- MnAs$_2$O$_6$ (space group P$\bar{3}$1m, no. 162): r2SCAN+U unit-cell volume 94.41 Å³, number of atoms in the cell 9
- NbGeAs (space group I4mm, no. 107): PBEsol unit cell volume 96.30 Å³, number of atoms in the cell 6
- Yb$_3$InN$_2$ (space group P6$_3$/mmc, no. 194): r2SCAN unit cell volume (12 atoms) 231.5 Å³
- K$_2$Zn$_2$AsSb (space group P$\bar{6}$m2, no. 187): r2SCAN conventional cell volume 172.7 Å³, number of formula units Z 1
- C8H10FeO4 (space group P-1): r2SCAN+rVV10 unit-cell volume 411.7 Å³, number of atoms in the cell 46
- RbMnThS$_4$ (space group P$\bar{1}$, no. 2): r2SCAN+rVV10 unit cell volume (14 atoms) 362.6 Å³
- Ba$_3$WO$_6$ (tribarium tungstate) (space group R$\bar{3}$, no. 148): r2SCAN cell volume (hexagonal axes, 60 atoms) 1110 Å³
- Sr2FeTcO6 (space group C2/m): r2SCAN volume of the unit cell (Z = 2) 242.0 Å³, volume per atom 12.10 Å³
- La2FeAlO6 (space group P4/mmm): PET-OMat-S (machine-learned potential) conventional cell volume 113.2 Å³, number of atoms in the cell 10, volume per atom 11.32 Å³
- Ta$_2$RuGe$_2$ (space group P4/mbm, no. 127): HSE06 cell volume 158.1 Å³, number of atoms in the cell 10, volume per atom 15.81 Å³
- P$_2$Se$_5$ (phosphorus pentaselenide) (space group P2$_1$/c, no. 14): rVV10 unit cell volume (28 atoms) 753.8 Å³
- B1 cadmium sulphide: PBE conventional cell volume 166.6 Å³, number of formula units Z 4, volume per atom 20.83 Å³
- SrPd$_3$B (space group Imma, no. 74): MACE-MPA-0 (machine-learned potential) conventional cell volume 377.4 Å³, number of formula units Z 4
- Li$_4$PbS$_3$ (space group R$\bar{3}$m, no. 166): r2SCAN cell volume (hexagonal axes) 442.1 Å³, number of atoms in the cell 24
- Nb$_2$PtSi$_2$ (space group Immm, no. 71): r2SCAN volume of the conventional unit cell 152.8 Å³, number of formula units Z 2
- Tl$_2$SeS (space group Fmmm, no. 69): r2SCAN unit cell volume 900.5 Å³, number of formula units Z 8, volume per atom 28.14 Å³